{"compound": "hexagonal HfIrAs", "space_group": "P6₃mc", "method": "PBE", "net magnetization [μB/atom]": 0.00}
{"compound": "tetragonal Ag₃SbS₄", "space_group": "I4̄2m", "method": "r2SCAN+rVV10", "net magnetization [μB/atom]": 0.00}
{"compound": "Y2MnFeO6", "space_group": "P21/c", "method": "r2SCAN", "net magnetization [μB/atom]": 0.40}
{"compound": "tetragonal Na₂InGaO₄", "space_group": "I4̄", "method": "HSE06", "net magnetization [μB/atom]": 0.00}
{"compound": "LiCd2Te2F13", "space_group": "C2", "method": "r2SCAN+D4", "net magnetization [μB/atom]": 0.00}
{"compound": "hexagonal MgCo₆Ga₆", "space_group": "P6/mmm", "method": "SCAN", "remark": "doubtful", "net magnetization [μB/atom]": 0.65}
{"compound": "rhombohedral LaTmS₂", "space_group": "R3̄m", "method": "r2SCAN", "remark": "4f moments left out", "net magnetization [μB/atom]": 0.00}
{"compound": "CuMoF6", "space_group": "P-1", "method": "r2SCAN+U", "net magnetization [μB/atom]": 0.12}
{"compound": "tetragonal Na₂LiGaP₂", "space_group": "P4̄m2", "method": "HSEsol", "net magnetization [μB/atom]": 0.00}
{"compound": "orthorhombic PdS₂", "method": "optB86b-vdW", "net magnetization [μB/atom]": 0.00}
{"compound": "orthorhombic MgCo₆B₆", "space_group": "Cmmm", "method": "r2SCAN", "net magnetization [μB/atom]": 0.00}
{"compound": "hexagonal NaBi₂Cl₃", "space_group": "P6/mmm", "method": "r2SCAN", "net magnetization [μB/atom]": 0.00}
{"compound": "monoclinic Be₂(H₂PO₂)₃(OH)", "space_group": "C2", "method": "PBE", "net magnetization [μB/atom]": 0.00}
{"compound": "Li2CoF4", "space_group": "Cmmm", "method": "r2SCAN+rVV10", "net magnetization [μB/atom]": 0.00}
{"compound": "LiPdH", "space_group": "Pmm2", "method": "r2SCAN", "net magnetization [μB/atom]": 0.00}
{"compound": "rhombohedral RbTa(BO₃)₂", "space_group": "R3̄", "method": "r2SCAN", "net magnetization [μB/atom]": 0.00}
{"compound": "monoclinic Li₂OsO₄", "space_group": "C2/m", "method": "r2SCAN", "net magnetization [μB/atom]": 0.00}
{"compound": "baddeleyite-type LuOF", "method": "r2SCAN+D4", "net magnetization [μB/atom]": 0.00}
{"compound": "monoclinic Cs₃U₃Se₂S₄", "space_group": "C2/m", "method": "PBE", "net magnetization [μB/atom]": 0.00}
{"compound": "rhombohedral Tl₂CuIn₃Se₆", "space_group": "R3m", "method": "r2SCANh", "net magnetization [μB/atom]": 0.00}
{"compound": "rhombohedral YPt₃H", "space_group": "R3m", "method": "PBEsol", "net magnetization [μB/atom]": 0.00}
{"compound": "triclinic CuMg(CO₃)₂", "space_group": "P1̄", "method": "r2SCAN", "net magnetization [μB/atom]": 0.10}
{"compound": "hexagonal LaNiSb", "space_group": "P6₃/mmc", "method": "r2SCAN+rVV10", "net magnetization [μB/atom]": 0.00}
{"compound": "orthorhombic CeCoSi₂", "space_group": "Cmcm", "method": "PBE", "net magnetization [μB/atom]": 0.00}